According to r2SCAN+rVV10, GaNaCl3 [P2_1/c, monoclinic] has an electron effective mass for density of states calculations of 6.8 m_e, an effective density of states in the conduction band at room temperature of 4.5e+20 per cm³, an energy difference between the first and second conduction bands of 0.00 eV, a valence-band hole effective mass of 3.0 m_e, a hole DOS mass m_dh of 2.9 m_e and a hole effective density of states (Nv) at room temperature of 1.2e+20 per cm³.
According to r2SCAN+rVV10, SnCa2Te3 [Immm, orthorhombic] has an electron effective mass for density of states calculations of 0.99 m_e, an effective density of states in the conduction band at room temperature of 2.5e+19 per cm³, an energy difference between the first and second conduction bands of 0.83 eV, a valence-band hole effective mass of 0.31 m_e, a hole DOS mass m_dh of 1.9 m_e and a hole effective density of states (Nv) at room temperature of 6.4e+19 per cm³.
According to r²SCAN, TiHf3Sr4O12 [P-1, triclinic] has an electron effective mass for density of states calculations of 1.9 m_e, an effective density of states in the conduction band at room temperature of 6.8e+19 per cm³, an energy difference between the first and second conduction bands of 0.28 eV, a valence-band hole effective mass of 3.0 m_e, a hole DOS mass m_dh of 6.3 m_e and a hole effective density of states (Nv) at room temperature of 3.9e+20 per cm³.
According to r²SCAN, CuGdO2 [P6_3/mmc, hexagonal] has an electron effective mass for density of states calculations of 2.3 m_e, an effective density of states in the conduction band at room temperature of 8.8e+19 per cm³, an energy separation to the next conduction band of the same spin of 0.00 eV, a valence-band hole effective mass of 5.4 m_e, a hole DOS mass m_dh of 14 m_e and a hole effective density of states (Nv) at room temperature of 1.4e+21 per cm³.
According to r2SCAN+rVV10, RhLiCs2I6 [P-3m1, trigonal] has an electron effective mass for density of states calculations of 3.0 m_e, an effective density of states in the conduction band at room temperature of 1.3e+20 per cm³, an energy difference between the first and second conduction bands of 0.42 eV, a valence-band hole effective mass of 1.3 m_e, a hole DOS mass m_dh of 1.3 m_e and a hole effective density of states (Nv) at room temperature of 3.5e+19 per cm³.
At the r²SCAN level, tungsten trioxide (WO3) [P2_1/c, monoclinic] shows an electron effective mass for density of states calculations of 1.7 m_e, an effective density of states in the conduction band at room temperature of 5.6e+19 per cm³, an energy difference between the first and second conduction bands of 0.00 eV, a valence-band hole effective mass of 3.0 m_e, a hole DOS mass m_dh of 6.0 m_e and a hole effective density of states (Nv) at room temperature of 3.7e+20 per cm³.
At the r2SCAN+rVV10 level, Ba6N3ClF2 [P-3m1, trigonal] shows an electron effective mass for density of states calculations of 1.4 m_e, an effective density of states in the conduction band at room temperature of 4.1e+19 per cm³, an energy difference between the first and second conduction bands of 0.16 eV, a valence-band hole effective mass of 4.6 m_e, a hole DOS mass m_dh of 7.9 m_e and a hole effective density of states (Nv) at room temperature of 5.6e+20 per cm³.
According to r²SCAN, SnBi3K3O8 [R-3m, rhombohedral] has an electron effective mass for density of states calculations of 0.66 m_e, an effective density of states in the conduction band at room temperature of 1.4e+19 per cm³, an energy difference between the first and second conduction bands of 1.10 eV, a valence-band hole effective mass of 2.1 m_e, a hole DOS mass m_dh of 4.7 m_e and a hole effective density of states (Nv) at room temperature of 2.5e+20 per cm³.
At the r2SCAN+U+rVV10 level, Na2MnSnCl6 [R3] shows an electron effective mass for density of states calculations of 6.9 m_e, an effective density of states in the conduction band at room temperature of 4.5e+20 per cm³, an energy separation to the next conduction band of the same spin of 0.06 eV, a valence-band hole effective mass of 2.1 m_e, a hole DOS mass m_dh of 1.9 m_e and a hole effective density of states (Nv) at room temperature of 6.8e+19 per cm³.
According to r2SCAN+rVV10, Rb4O4Cl [P2/m, monoclinic] has an electron effective mass for density of states calculations of 25 m_e, an effective density of states in the conduction band at room temperature of 3.1e+21 per cm³, an energy separation to the next conduction band of the same spin of 0.85 eV, a valence-band hole effective mass of 12 m_e, a hole DOS mass m_dh of 9.6 m_e and a hole effective density of states (Nv) at room temperature of 7.4e+20 per cm³.
At the r2SCAN+rVV10 level, C26H16CuN4O4 [P-1] shows an electron effective mass for density of states calculations of 11 m_e, an effective density of states in the conduction band at room temperature of 9.8e+20 per cm³, an energy separation to the next conduction band of the same spin of 0.03 eV, an energy distance to the bottom of the conduction band of opposite spin of 0.02 eV, a hole DOS mass m_dh of 11 m_e and a hole effective density of states (Nv) at room temperature of 9.4e+20 per cm³.
According to r2SCAN+U+rVV10, FeTlBr3 [Pnma, orthorhombic] has an electron effective mass for density of states calculations of 3.0 m_e, an effective density of states in the conduction band at room temperature of 1.3e+20 per cm³, an energy separation to the next conduction band of the same spin of 0.00 eV, a valence-band hole effective mass of 1.3 m_e, a hole DOS mass m_dh of 1.6 m_e and a hole effective density of states (Nv) at room temperature of 5.2e+19 per cm³.
At the r²SCAN level, MnLiS2 [Pnnm, orthorhombic] shows an electron effective mass for density of states calculations of 5.4 m_e, an effective density of states in the conduction band at room temperature of 3.2e+20 per cm³, an energy separation to the next conduction band of the same spin of 0.00 eV, a valence-band hole effective mass of 1.0 m_e, a hole DOS mass m_dh of 2.8 m_e and a hole effective density of states (Nv) at room temperature of 1.2e+20 per cm³.
According to r2SCAN+rVV10, GaNb4Te8 [R3m] has an electron effective mass for density of states calculations of 1.6 m_e, an effective density of states in the conduction band at room temperature of 5.1e+19 per cm³, an energy separation to the next conduction band of the same spin of 0.23 eV, an energy distance to the bottom of the conduction band of opposite spin of 0.16 eV, a valence-band hole effective mass of 3.2 m_e and a hole DOS mass m_dh of 4.3 m_e.
At the r²SCAN level, Ca2NaAsO [P4/mmm, tetragonal] shows an electron effective mass for density of states calculations of 0.32 m_e, an effective density of states in the conduction band at room temperature of 4.6e+18 per cm³, an energy difference between the first and second conduction bands of 1.12 eV, a valence-band hole effective mass of 0.28 m_e, a hole DOS mass m_dh of 0.44 m_e and a hole effective density of states (Nv) at room temperature of 7.2e+18 per cm³.
At the r²SCAN level, Pu3KRb2O12 [R-3m, rhombohedral] shows an electron effective mass for density of states calculations of 3.3 m_e, an effective density of states in the conduction band at room temperature of 1.5e+20 per cm³, an energy separation to the next conduction band of the same spin of 0.24 eV, an energy distance to the bottom of the conduction band of opposite spin of 0.06 eV, a valence-band hole effective mass of 5.3 m_e and a hole DOS mass m_dh of 3.2 m_e.
At the r2SCAN+rVV10 level, K2AmCl8 [C2/m] shows an electron effective mass for density of states calculations of 14 m_e, an effective density of states in the conduction band at room temperature of 1.3e+21 per cm³, an energy separation to the next conduction band of the same spin of 0.00 eV, an energy distance to the bottom of the conduction band of opposite spin of 2.18 eV, a valence-band hole effective mass of 4.6 m_e and a hole DOS mass m_dh of 6.5 m_e.
According to r²SCAN, PdSi3P2 [P1, triclinic] has an electron effective mass for density of states calculations of 0.31 m_e, an effective density of states in the conduction band at room temperature of 4.3e+18 per cm³, an energy difference between the first and second conduction bands of 0.87 eV, a valence-band hole effective mass of 0.32 m_e, a hole DOS mass m_dh of 0.67 m_e and a hole effective density of states (Nv) at room temperature of 1.4e+19 per cm³.
At the r²SCAN level, terbium ruthenate pyrochlore shows an electron effective mass for density of states calculations of 1.2 m_e, an effective density of states in the conduction band at room temperature of 3.3e+19 per cm³, an energy separation to the next conduction band of the same spin of 0.25 eV, a valence-band hole effective mass of 2.1 m_e, a hole DOS mass m_dh of 2.0 m_e and a hole effective density of states (Nv) at room temperature of 7e+19 per cm³.
At the r2SCAN+rVV10 level, HfRb2Br2Cl4 [I4/mmm, tetragonal] shows an electron effective mass for density of states calculations of 5.4 m_e, an effective density of states in the conduction band at room temperature of 3.1e+20 per cm³, an energy difference between the first and second conduction bands of 0.00 eV, a valence-band hole effective mass of 1.6 m_e, a hole DOS mass m_dh of 4.0 m_e and a hole effective density of states (Nv) at room temperature of 2e+20 per cm³.
According to r2SCAN+U, RuFeMg2O6 [R3, rhombohedral] has an electron effective mass for density of states calculations of 3.1 m_e, an effective density of states in the conduction band at room temperature of 1.4e+20 per cm³, an energy separation to the next conduction band of the same spin of 0.23 eV, an energy distance to the bottom of the conduction band of opposite spin of 0.84 eV, a valence-band hole effective mass of 3.3 m_e and a hole DOS mass m_dh of 6.6 m_e.
According to r²SCAN, PaCa2N3 [Immm, orthorhombic] has an electron effective mass for density of states calculations of 1.5 m_e, an effective density of states in the conduction band at room temperature of 4.7e+19 per cm³, an energy difference between the first and second conduction bands of 0.49 eV, a valence-band hole effective mass of 0.76 m_e, a hole DOS mass m_dh of 4.6 m_e and a hole effective density of states (Nv) at room temperature of 2.5e+20 per cm³.
According to r²SCAN, Np2ScLi3Se6 [C2/m, monoclinic] has an electron effective mass for density of states calculations of 0.46 m_e, an effective density of states in the conduction band at room temperature of 7.9e+18 per cm³, an energy separation to the next conduction band of the same spin of 0.41 eV, an energy distance to the bottom of the conduction band of opposite spin of 0.34 eV, a valence-band hole effective mass of 1.1 m_e and a hole DOS mass m_dh of 0.74 m_e.
According to r²SCAN, dolomite-type SrMgC2O6 has an electron effective mass for density of states calculations of 1.6 m_e, an effective density of states in the conduction band at room temperature of 5e+19 per cm³, an energy difference between the first and second conduction bands of 0.13 eV, a valence-band hole effective mass of 6.7 m_e, a hole DOS mass m_dh of 14 m_e and a hole effective density of states (Nv) at room temperature of 1.3e+21 per cm³.